GeSb2Se3S in R3m by r²SCAN, of the electrons alone, at long wavelengths => refractive index anisotropy (Δn) 1.390, refractive index 4.855
U₂RhHg₂ in #139 by r²SCAN => magnetization M 0.00 Bohr magnetons per atom